First-principles data

Ru3IrCo3 (P3m1)
functional: DFT-PBE
unit cell volume: 179.4 Å³
number of formula units Z: 2
volume per atom: 12.81 Å³

full-Heusler Co2MnGa
functional: DFT-r2SCAN
unit-cell volume (Z = 4): 183.0 Å³

Ta4InTe4Se4 (F-43m)
functional: DFT-PBEsol
volume of the conventional unit cell: 1329 Å³
number of formula units Z: 4

K2FeRuS6 (R3m)
functional: DFT-PBEsol
volume of the unit cell (hexagonal axes, 30 atoms): 643.7 Å³
volume per atom: 21.46 Å³

YAlO2S (P4mm)
functional: DFT-r2SCAN
volume of the conventional unit cell (Z = 1): 72.95 Å³

In7P2As3Sb2 (R3m)
functional: PET-OMAD-S+D3(BJ) (machine-learned potential)
unit cell volume (hexagonal axes): 1183 Å³
number of atoms in the cell: 42

Sc5Ru (C2/m)
functional: DFT-r2SCAN
volume of the conventional unit cell (12 atoms): 266.6 Å³

ThUC2 (I41/amd)
functional: DFT-r2SCAN
unit cell volume: 278.6 Å³
number of formula units Z: 4
volume per atom: 17.41 Å³

Ni2Al3 (I4/mmm)
functional: MACE-MPA-0 (machine-learned potential)
unit-cell volume: 126.5 Å³
number of formula units Z: 2
volume per atom: 12.65 Å³

V2MnPd6 (C2/m)
functional: SevenNet-l3i5 (machine-learned potential)
volume of the unit cell: 263.4 Å³
number of atoms in the cell: 18

CaLaAgS3 (P21/m)
functional: PET-OMat-S (machine-learned potential)
unit cell volume (12 atoms): 285.0 Å³
volume per atom: 23.75 Å³

SrPtF6 (R-3m)
functional: DFT-HSE06
cell volume (hexagonal axes, 24 atoms): 326.8 Å³

Tl4(CO3)F2 (Cm)
functional: DFT-r2SCAN
volume of the unit cell (20 atoms): 400.0 Å³

Cu3AuF8 (C2/m)
functional: r2SCAN+D3(BJ)
remark: not the ground state
volume of the unit cell (Z = 2): 297.3 Å³

CsInSb2As2 (C222_1)
functional: r2SCAN+rVV10
unit cell volume: 856.1 Å³
number of formula units Z: 4

In2GaNAs2 (Imm2)
functional: SevenNet-0 (machine-learned potential)
cell volume V: 269.4 Å³
number of formula units Z: 2
volume per atom: 22.45 Å³

Na2SiS3 (Cmc2_1)
functional: r2SCAN+rVV10
volume of the unit cell: 563.5 Å³
number of formula units Z: 4

NaCoNiAs2 (I-4m2)
functional: DFT-r2SCAN
cell volume V: 161.8 Å³
number of atoms in the cell: 10
volume per atom: 16.18 Å³

CsCl-type LiAg (Pm-3m)
functional: TPSS
cell volume V: 30.59 Å³
number of atoms in the cell: 2
volume per atom: 15.30 Å³

La2Rh3AuSn4 (P-4m2)
functional: DFT-r2SCAN
unit-cell volume: 224.6 Å³
number of atoms in the cell: 10

BiSbTe3 (C2/m)
functional: PBE+D3(BJ)
unit cell volume (20 atoms): 652.5 Å³

InGa5BSb7 (R3m)
functional: DFT-HSE06
unit cell volume (hexagonal axes): 1183 Å³
number of formula units Z: 3
volume per atom: 28.17 Å³

alpha-WO3 (P4/nmm)
functional: PET-MAD-S 1.6 (machine-learned potential)
unit cell volume (Z = 2): 111.1 Å³

MnCuP (P-62m)
functional: MACE-MPA-0 (machine-learned potential)
unit cell volume (Z = 3): 113.1 Å³
volume per atom: 12.57 Å³

K2Zn3Cd5P2As4 (Fmm2)
functional: DFT-r2SCAN
unit cell volume (64 atoms): 1547 Å³

3C-BaRuO3
functional: DFT-PBE
unit-cell volume (Z = 1): 66.03 Å³

matlockite-type BaFBr
functional: DFT-PBEsol
unit-cell volume (Z = 2): 148.3 Å³

CrB-type NbB
functional: DFT-PBEsol
volume of the conventional unit cell: 89.78 Å³
number of atoms in the cell: 8

Cd6S5Se (C222)
functional: DFT-PBEsol
unit cell volume (24 atoms): 605.7 Å³
volume per atom: 25.24 Å³

BeCN2 (I-4m2)
functional: DFT (LDA)
unit cell volume: 72.68 Å³
number of atoms in the cell: 8

CoMnF4 (I41md)
functional: r2SCAN+U
unit cell volume: 298.8 Å³
number of atoms in the cell: 24

NaCe2Y5Th2N10 (P3m1)
functional: DFT-r2SCAN
unit cell volume (20 atoms): 313.8 Å³